Computed values

r2SCAN+rVV10 gives Y3Zr2N4 (P-3m1) a density of states at the Fermi level of 0.22 per eV per atom.